First-principles data

[HSE06 with spin–orbit coupling] CdP2 (space group I4122, #98): intrinsic S at 900 K = -220 μV K⁻¹
[r²SCAN] HfCoPdZn (space group F-43m, #216): mean Bader charge on hafnium atoms = 1.64 e, mean Bader charge on cobalt atoms = -0.51 e, mean Bader charge on palladium atoms = -1.20 e, mean Bader charge on zinc atoms = 0.07 e